Li2MgBr4 (space group Cmmm) | r²SCAN | cell volume V 331.9 Å³ | number of formula units Z 2 | volume per atom 23.71 Å³
CaO6PbSrZr (space group No. 146) | HSE | cell volume V (hexagonal axes, 30 atoms) 417.7 Å³ | volume per atom 13.92 Å³